DFT results

HgZnSe₂ (space group #160) by DFT-LDA => unit cell volume (hexagonal axes, 12 atoms) 294.9 Å³
NaNi(SO₄)F (space group #15) by r2SCAN+U => unit cell volume 362.6 Å³, number of formula units Z 4
NaBiO₂ (space group #194) by DFT-LDA => unit cell volume 148.2 Å³, number of formula units Z 2, volume per atom 18.53 Å³
HfTa₂SiGe (space group #26) by SCAN+rVV10 => unit cell volume 162.9 Å³, number of atoms in the cell 10
ferroelectric LiTaO₃ (space group #161) by PET-MAD-S 1.6 (machine-learned potential) => unit cell volume (hexagonal axes, 30 atoms) 314.3 Å³
Li₅Mg₂Bi₂Sb (space group #160) by HSE06+D3 => unit cell volume (hexagonal axes, Z = 3) 570.9 Å³
BaUO4 (space group Pbcm) by r2SCANh => unit cell volume (Z = 4) 386.6 Å³
Na₂CdO₂ (space group #15) by r2SCAN meta-GGA => unit cell volume (20 atoms) 298.6 Å³, volume per atom 14.93 Å³
CdHgSSe (space group P3m1) by PET-OMat-S+D3(BJ) (machine-learned potential) => unit cell volume 218.7 Å³, number of atoms in the cell 8, volume per atom 27.33 Å³
ThGeO₄ (space group #141) by r2SCAN meta-GGA => unit cell volume (Z = 4) 345.4 Å³
HSi2O3Cl (space group R3) by r2SCAN+rVV10 => unit cell volume (hexagonal axes) 352.6 Å³, number of formula units Z 3, volume per atom 16.79 Å³
NaSr2LaSe4 (space group I4/mmm) by r2SCAN meta-GGA => unit cell volume (Z = 2) 475.7 Å³, volume per atom 29.73 Å³
Pb₂MgSn₂S₅ (space group #166) by PET-OMat-S (machine-learned potential) => unit cell volume (hexagonal axes, Z = 3) 731.0 Å³, volume per atom 24.37 Å³
YInN2 (space group P4/mmm) by PET-OMAD-S (machine-learned potential) => unit cell volume (Z = 1) 54.24 Å³
Ge5Si4C3 (space group Pm) by r2SCAN meta-GGA => unit cell volume (12 atoms) 195.9 Å³
LiCuO (space group #63) by DFT (PBE) => unit cell volume 158.6 Å³, number of atoms in the cell 12, volume per atom 13.22 Å³
ZrS₂ (space group #141) by GFN1-xTB (tight binding) => unit cell volume (Z = 4) 287.7 Å³
BN (space group P-6m2) by r2SCAN+rVV10 => unit cell volume 34.96 Å³, number of formula units Z 2
LaCo₂SbAs (space group #129) by r2SCAN meta-GGA => unit cell volume 186.0 Å³, number of formula units Z 2
L12 LaSn₃ (space group #221) by PET-MAD-S 1.6 (machine-learned potential) => unit cell volume (4 atoms) 108.7 Å³
Ta₂MoWC₃ (space group #160) by DFT (PBEsol) => unit cell volume (hexagonal axes) 243.3 Å³, number of formula units Z 3
CaLaAuSi₃ (space group #38) by PET-MAD-S 1.6 (machine-learned potential) => unit cell volume 527.1 Å³, number of formula units Z 4
Sc₅PdAl₄ (space group #123) by DFT (PBEsol) => unit cell volume (10 atoms) 185.0 Å³, volume per atom 18.50 Å³
SrGa₂O₄ (space group #4) by HSE06 hybrid DFT => unit cell volume 410.0 Å³, number of atoms in the cell 28